DFT results

CaLa<sub>3</sub>Co<sub>2</sub>O<sub>8</sub> [Cm] / r2SCAN+U / La 5d PDOS per atom integrated over occupied states: 1.2 / lanthanum 5d band centre (filled states only, valence band top at zero): -3.31 eV / La 4f PDOS per atom integrated over occupied states: 0.2 / lanthanum 4f band centre (filled states only, valence band top at zero): -2.44 eV / Co 3d PDOS per atom integrated over occupied states: 7.1 / cobalt 3d band centre (filled states only, valence band top at zero): -3.37 eV
BiScO<sub>4</sub> [P2/c] / r²SCAN / B<sub>0</sub>: 151 GPa
Fm-3m Ag(111) on Cmcm La3TaO7(110) / r2SCAN+rVV10 (remark: this method failed a lab check: work of separation) / ideal work of separation (W<sub>sep</sub>): 0.711 J/m²
Na<sub>4</sub>SiSe<sub>4</sub> [Pnma] / r2SCAN+rVV10 / E<sub>hull</sub>: 14 meV atom⁻¹ / cohesive energy E<sub>c</sub>: 3.36 eV atom⁻¹ / ρ: 3.17 g/cc
SnP2O7 [P21/c], at 600 K / r²SCAN / phonon thermal conductivity along the a axis: 1.6 W/(m K) / κ<sub>ph</sub> ∥ b: 1.4 W/(m K) / κ<sub>L</sub>,c: 1.6 W/(m K)
Y<sub>3</sub>ScGa<sub>2</sub>Se<sub>6</sub> [Cm], biaxially strained by +1.6% in the (100) plane, cell otherwise fixed / r²SCAN / average nearest-neighbor distance: 2.837 Å / shortest bond length from Ga to its first coordination sphere: 2.927 Å / largest Ga–ligand distance in the first coordination shell: 3.451 Å
Tl2Nb6VCl18 [R-3], at 300 K / r2SCAN+U / a-axis κ<sub>ph</sub> within one 100 nm crystallite: 0.34 W/(m K) / lattice thermal conductivity along the b axis within a single 100 nm grain: 0.34 W/(m K) / lattice contribution to the thermal conductivity along c within one grain of size 100 nm: 0.38 W/(m K)
Ru<sub>3</sub>Ir<sub>5</sub> [I-4m2], Ir-193 Moessbauer spectrometry / r²SCAN / mean isomer shift δ with respect to metallic iridium: 0.57 mm/s
Ta2Nb5Pd [I4/mmm] / r²SCAN / Fermi-level density of states g(E<sub>F</sub>) in the presence of SOC: 0.95 per eV per atom
Cs<sub>2</sub>NaAs [P6<sub>3</sub>/mmc] / r2SCAN+rVV10 / E<sub>hull</sub>: 0.0 meV atom⁻¹ / cohesive energy E<sub>c</sub>: 1.93 eV atom⁻¹ / ρ: 3.87 g/cc
wurtzite GaN [P6<sub>3</sub>mc], Zn<sub>Ga</sub>–Ca<sub>Ga</sub> complex / HSE06 (remark: shallow levels aren't counted) / lowest stable charge state q<sub>min</sub>: -2 e
Cu<sub>2</sub>MgSiSe<sub>2</sub>Te<sub>2</sub> [C2] / PET-OMat-S (machine-learned potential) / mean atomic volume: 25.3 Å³/atom
C<sub>4</sub>H<sub>3</sub>FN<sub>2</sub>O<sub>2</sub> [P2<sub>1</sub>/c] / r2SCAN+rVV10 / N 2p PDOS per atom integrated over occupied states: 3.6 / nitrogen 2p band centre (filled states only, valence band top at zero): -5.99 eV / F 2p PDOS per atom integrated over occupied states: 5.2 / fluorine 2p band centre (filled states only, valence band top at zero): -5.91 eV
GeSiO4 [I-4], electrons / HSE06+SOC / Seebeck coefficient at 600 K and a carrier concentration of 1e+18 cm⁻³: -501 uV/K / Seebeck coefficient at 600 K and a carrier concentration of 1e+19 cm⁻³: -305 uV/K / Seebeck coefficient at 600 K and a carrier concentration of 1e+20 cm⁻³: -129 uV/K
Pd2NiAu [R-3m], (11-20) surface, 4.1 Å film / HSE12s / theoretical E<sub>g</sub>: 0.00 eV
BaErCuS3 [Cmcm] / r²SCAN / average atomic basin volume of barium from Bader analysis: 25.8 Å³ / average atomic basin volume of erbium from Bader analysis: 14.4 Å³ / average atomic basin volume of copper from Bader analysis: 13.2 Å³ / average atomic basin volume of sulfur from Bader analysis: 27.7 Å³